YAu2Zn4 (space group P42/mnm) by DFT-r2SCAN -> Y 4d partial density of states at the Fermi level per eV per Y atom 0.82, Au 5d partial density of states at the Fermi level per eV per Au atom 0.050, Zn 3d partial density of states at the Fermi level per eV per Zn atom 0.007
TaNbNiPt (space group P4mm) by DFT-r2SCAN -> formation energy per atom -0.42 eV/atom
Ca3NiPd (space group P21/m) by DFT-r2SCAN (remark: metallic, and in good metals electrons carry most of the heat) -> ratio of bulk modulus to shear modulus 2.47, speed of sound (longitudinal) 4.11 km s⁻¹, transverse acoustic velocity 2.11 km s⁻¹, average elastic wave velocity vm 2.36 km s⁻¹, Debye temperature 241 K, minimum lattice contribution to the thermal conductivity 0.54 W/mK
Ir3Te2Se6 (space group R-3) by DFT-r2SCAN (remark: metallic, and in good metals electrons carry most of the heat) -> ratio of bulk modulus to shear modulus 1.50, speed of sound (longitudinal) 4.21 km s⁻¹, transverse acoustic velocity 2.50 km s⁻¹, average elastic wave velocity vm 2.77 km s⁻¹, Debye temperature 296 K, minimum lattice contribution to the thermal conductivity 0.66 W/mK
Mg2Zn2S3Te (space group R3m), -0.75% biaxial strain in the (0001) plane by M05 -> theoretical min. direct gap 2.171 eV
DySi3O (space group P-3m1) by DFT-HSE06 (remark: 4f levels left out) -> theoretical lowest direct bandgap 1.63 eV
Sc2TiRh3 (space group P4/mmm) by DFT-r2SCAN -> ρλ along the worst axis 14.7 ×10⁻¹⁶ Ω m²
filled skutterudite YbFe4P12 by DFT-r2SCAN -> site-projected magnetic moment of Yb 0.32 μ_B, site-projected magnetic moment of Fe 0.35 μ_B
L12 Ni3Ge (space group Pm-3m), +1.6% uniaxial strain along [111], other dimensions held by DFT-PBEsol -> frequency of the lowest Γ-point optical mode (negative values denote imaginary frequencies) 158.8 cm⁻¹
CuCr2O6 (space group P-1) by r2SCAN+U -> mean atoms-in-molecules (AIM) basin volume for Cu 9.9 Å3, mean atoms-in-molecules (AIM) basin volume for Cr 7.1 Å3, mean atoms-in-molecules (AIM) basin volume for O 14.2 Å3
VMoIrCu (space group Pmmm) by PET-OMat-S (machine-learned potential) -> frequency of the lowest Γ-point optical mode (negative values denote imaginary frequencies) 117.6 cm⁻¹
Hf6CoP2 (space group P-62m) by DFT-r2SCAN -> unscreened Drude plasma energy 3.55 eV, lowest unscreened intraband plasma energy over electric-field directions 2.12 eV, first (lowest) plasmon energy 19.21 eV, −Re(ε)/Im(ε) at a wavelength of 633 nm 0.03, solar energy absorption of an opaque layer 44 %, luminous transmittance T_lum for a 10 nm thin film 23 %